DFT results

According to r²SCAN, LiNpO₆As in P1̄ has a volume of 14.3 Å³/atom.
According to r²SCAN, Ga₈PdLa₂ in P4/mmm has a resistivity times mean free path along worst axis of 31.5 ×10⁻¹⁶ Ω m².